Compound & Theory & Result \\
\hline
fcc Au (110) on a rhombohedral SrCN$_2$ (01$\bar{1}$2) substrate & r²SCAN+rVV10 & shortest nearest-neighbour distance across the interface 2.32 Å; potential step due to the interface dipole 1.72 eV \\
tetragonal SnF$_4$ (001) on a cubic InP (100) substrate & r²SCAN+rVV10 & shortest nearest-neighbour distance across the interface 2.10 Å; potential step due to the interface dipole 1.45 eV \\
tetragonal PdS (110) on a cubic C (111) substrate & r²SCAN+rVV10 & shortest nearest-neighbour distance across the interface 1.82 Å \\
rutile IrO$_2$ (110) on a cubic RbCl (100) substrate & r²SCAN+rVV10 & shortest nearest-neighbour distance across the interface 2.38 Å; potential step due to the interface dipole 2.29 eV \\
Mn5Si3-type Y$_5$Si$_3$ (0001) on a rhombohedral KNdS$_2$ (0001) substrate & r²SCAN+rVV10 & shortest nearest-neighbour distance across the interface 2.74 Å; potential step due to the interface dipole 2.64 eV \\
cubic TiN (100) on a cation-ordered rock-salt Li$_3$NbO$_4$ (100) substrate & r²SCAN+rVV10 & shortest nearest-neighbour distance across the interface 2.12 Å; potential step due to the interface dipole 0.204 eV \\
hexagonal LaGa$_2$ (10$\bar{1}$1) on a rhombohedral Ba$_2$BiSbO$_6$ (11$\bar{2}$0) substrate & r²SCAN+rVV10 & shortest nearest-neighbour distance across the interface 1.89 Å; potential step due to the interface dipole -0.65 eV \\
F-43m AlAs(110) on Fddd BaAu2P4(001) & r²SCAN+rVV10 & shortest nearest-neighbour distance across the interface 2.34 Å \\
hexagonal Mg (0001) on a trigonal Pd$_3$P$_2$S$_8$ (0001) substrate & r²SCAN+rVV10 & shortest nearest-neighbour distance across the interface 2.38 Å; potential step due to the interface dipole -1.13 eV \\
Pm-3m BaMoO3(111) on Pna21 MgGeN2(010) & r²SCAN+rVV10 & shortest nearest-neighbour distance across the interface 1.82 Å; potential step due to the interface dipole -0.03 eV \\
rhombohedral Y$_2$C (0001) on a rhombohedral Al$_2$O$_3$ (0001) substrate & r²SCAN+rVV10 & shortest nearest-neighbour distance across the interface 2.71 Å; potential step due to the interface dipole 1.95 eV \\
trigonal CdAs$_2$O$_6$ (10$\bar{1}$2) on a SiO$_2$ (001) (I$\bar{4}$2d) substrate & r²SCAN+rVV10 & shortest nearest-neighbour distance across the interface 1.59 Å \\
fcc Pt (110) on a cubic GaAs (110) substrate & r²SCAN+rVV10 & shortest nearest-neighbour distance across the interface 2.36 Å; potential step due to the interface dipole 0.669 eV \\
Pnma Ru2Si(010) on I4/mmm Ba4As2O(001) & r²SCAN+rVV10 & shortest nearest-neighbour distance across the interface 2.49 Å; potential step due to the interface dipole 2.98 eV \\
hexagonal Pt$_2$Ge (11$\bar{2}$1) on a rhombohedral Bi$_2$Te$_2$Se (0001) substrate & r²SCAN+rVV10 & shortest nearest-neighbour distance across the interface 2.64 Å \\
Fm-3m TiN(100) on I4/mmm La2O2Te(103) & r²SCAN+rVV10 & shortest nearest-neighbour distance across the interface 2.04 Å; potential step due to the interface dipole 0.127 eV \\